Calculated properties

Task: estimate the r2SCAN, from the optical spectrum result for tetragonal Ta5Mo4Fe (P4/mmm).
Answer: Drude plasma frequency 5.50 eV

Q: What does r2SCAN+rVV10 give for rhombohedral La8As4P3S (R-3m)?
A: The mean interband ε″ (800–2500 nm) is 1.7.

Q: What does r²SCAN give for Pr2Sn2O7 (Fd-3m)?
A: The formation energy is -2.76 eV per atom.

Task: estimate the r²SCAN result for orthorhombic CaPbMgO4 (Imma).
Answer: electron DOS effective mass 0.37 m₀, effective density of states in the conduction band at 300 K 5.7e+18 cm^-3, CB1–CB2 separation 1.69 eV, valence-band hole effective mass 2.9 m₀, valence band DOS mass 2.8 m₀ and VB effective density of states at 300 K 1.2e+20 cm^-3

Task: estimate the r²SCAN result for tetragonal Y3MgRu2 (P4/mmm) (remark: metallic, and in good metals electrons carry most of the heat).
Answer: bulk modulus divided by modulus of rigidity 1.99, longitudinal sound velocity 4.34 km s⁻¹, transverse speed of sound 2.38 km s⁻¹, vm 2.66 km s⁻¹, Debye temperature (ΘD) 280 K and theoretical minimum κL 0.63 W/m·K

Task: estimate the r²SCAN result for ScZr3Pt2 (Pmc21).
Answer: R(450 nm) 46 %, R(550 nm) 47 %, R(633 nm) 50 % and R(650 nm) 51 %

Q: What does r2SCAN+rVV10 give for monoclinic Ti4NbTe8 (C2/m)?
A: The C44 is 29.3 GPa, the C55 is 37.5 GPa, the C66 is 43.7 GPa, the C15 is -6.7 GPa, the C25 is -3.2 GPa and the C35 is 4.3 GPa.

Task: estimate the r²SCAN result for rhombohedral Li3Sc3SiS8 (R-3m).
Answer: basal-plane hole effective mass 0.49 m₀ and c-axis hole mass mh,c 5.6 m₀

Q: What does r²SCAN give for Pt7SnGe2 (I4/mmm)?
A: The density of states at the Fermi level with spin-orbit coupling is 0.33 per eV per atom.

Q: What does r²SCAN give for orthorhombic La3IrAg2 (Cmmm)?
A: The C_abs/V of a small sphere in water (400–700 nm) is 19 μm²/μm³ and the C_abs/V of a small sphere in water (700–1350 nm) is 7.4 μm²/μm³.

Q: What does r2SCAN+U give for Zn2FeCr3O8 (R-3m) (at 300 K)?
A: The phonon thermal conductivity is 34 W/m·K, the isotope-pure lattice thermal conductivity (LTC) is 34 W/m·K, the lattice thermal conductivity κL for 100 nm grains is 13 W/m·K, the lattice thermal diffusivity αL is 11 mm²/s, the CV is 2.94 MJ/(m³ K) and the heat-capacity-weighted phonon–phonon linewidth in per cent of frequency is 0.78.

Q: What does r2SCAN+U give for Ba2LaMoO6 (P21/c)?
A: The first moment of the normalized barium partial phonon density of states is 89 cm-1, the first moment of the normalized lanthanum partial phonon density of states is 146 cm-1, the first moment of the normalized molybdenum partial phonon density of states is 247 cm-1 and the first moment of the normalized oxygen partial phonon density of states is 337 cm-1.